Simulation summary

At the MACE-MPA-0 (machine-learned potential) level, the (10-10) surface plane of CNb2 (P-3m1) (film thickness 5.4 Å) shows a surface energy of 2.76 J/m². According to r2SCAN+rVV10, the (110) surface plane of BiLa4 (I4/m) (remark: perhaps lowered by a distortion) has a surface energy of 0.83 J/m². According to r2SCAN+rVV10, the (101) surface plane of AuBiRa (I4_1md) has a surface energy of 0.72 J/m². At the r2SCAN+rVV10 level, the (111) surface plane of spinel CdSe4Y2 shows a surface energy of 0.75 J/m². According to r²SCAN, the (0001) surface plane of hexagonal close-packed Tc has a surface energy of 2.34 J/m². At the r2SCAN+rVV10 level, the (30-31) surface plane of LiSiY (P-62m) shows a surface energy of 1.42 J/m². At the GGA-PBE level, the (111) surface plane of IrTh (Cmcm) shows a surface energy of 1.13 J/m². At the rev-vdW-DF2 level, the (107) surface plane of CaI6Pb2 (I-4m2) shows a surface energy of 0.13 J/m². According to r²SCAN, the (101) surface of PrPd5Al2 (I4/mmm) has a surface energy of 1.49 J/m². According to r²SCAN, the (11-21) surface plane of AuCdLa (P-62m) (terminated at a different atomic plane) has a surface energy of 0.96 J/m². According to r²SCAN, the (001) surface plane of LaOs2Si2 (I4/mmm) has a surface energy of 1.41 J/m². According to r²SCAN, the (211) surface plane of PbPd3 (Pm-3m) has a surface energy of 1.30 J/m². At the r²SCAN level, the (100) surface plane of La3Tl (Pm-3m) shows a surface energy of 0.77 J/m². At the LDA level, the (11-20) surface of ScAlN2 (R3m) (9.7 Å film) shows a surface energy of 1.68 J/m². At the GGA-PBE level, the (001) surface plane of AuCd-type IrMo shows a surface energy of 2.43 J/m². At the MACE-MPA-0 (machine-learned potential) level, the (111) surface plane of vacancy-ordered double perovskite Br6Rb2Sn (film thickness 18.4 Å) shows a surface energy of 0.04 J/m². According to MACE-MPA-0 (machine-learned potential), the (010) surface plane of ordered Hf0.5Ti0.5Si2 (Amm2) (film thickness 7.2 Å) has a surface energy of 2.04 J/m². At the r2SCAN+rVV10 level, the (101) surface plane of LiSn3 (I4/mmm) (remark: perhaps lowered by a distortion) shows a surface energy of 0.46 J/m². At the PW91 level, the (110) surface plane of GeSc (Cmcm) (film thickness 11.1 Å) (remark: doubtful: it includes the strain energy of another functional's geometry) shows a surface energy of 1.60 J/m². At the r2SCAN+rVV10 level, the (001) surface of Ta3O4F7 (C2/m) shows a surface energy of 0.10 J/m². According to r2SCAN+rVV10, the (110) surface plane of CrN3Th2 (Immm) has a surface energy of 1.87 J/m². According to MEAM (force field), the (111) surface plane of Co (Fm-3m) (film thickness 16.0 Å) has a surface energy of 2.09 J/m². In experiments on Co (Fm-3m), the mean surface energy is 1.95 J/m² (solid at melting point). At the GGA-PBE level, the (111) surface plane of face-centered cubic La shows a surface energy of 0.69 J/m². At the r2SCAN+rVV10 level, the (211) surface of ThRh (Pm-3m) shows a surface energy of 1.14 J/m². At the GGA-PBE level, the (001) surface plane of CsPb2Y2 (I4/mmm) (terminated at a different atomic plane) shows a surface energy of 0.23 J/m². At the GGA-PBE level, the (001) surface of PaAs2 (P4/nmm) shows a surface energy of 0.65 J/m². At the GGA-PBE level, the (10-10) surface plane of CoRh (R-3m) (film thickness 6.1 Å) shows a surface energy of 2.23 J/m². According to MACE-MPA-0 (machine-learned potential), the (100) surface plane of O2Si (I4_1/amd) (film thickness 5.3 Å) has a surface energy of 0.99 J/m². As measured, O2Si (amorphous) has a mean surface energy of 0.259 J/m² (296 K, heat of solution). According to r²SCAN, the (110) surface plane of CoDySi3 (I4mm) (non-spin-polarized) has a surface energy of 1.56 J/m². According to r²SCAN, the (101) surface plane of CoGa2Mg (Pnma) (non-spin-polarized) has a surface energy of 1.35 J/m². According to PET-OMat-S (machine-learned potential), the (110) surface plane of FeSb2 (Pnnm) (film thickness 8.6 Å) has a surface energy of 0.87 J/m². At the PBE+rVV10L level, the (001) surface plane of CrB-type CaSi (film thickness 5.8 Å) (remark: doubtful: it includes the strain energy of another functional's geometry) shows a surface energy of 1.04 J/m².